Ge6SiO8 (F-43m) was studied in DFT-PBEsol, where its volume per atom equals 15.8 Å3/atom. Bi2LiKS4 (Cmcm) was studied in r2SCAN+rVV10, where its volume per atom equals 24.5 Å3/atom. Within AM05, InAuLaCa (F-43m) is found to have a volume per atom of 26.5 Å3/atom. Within DFT-r2SCAN, NiMnAs (P-62m) is found to have a volume per atom of 13.7 Å3/atom.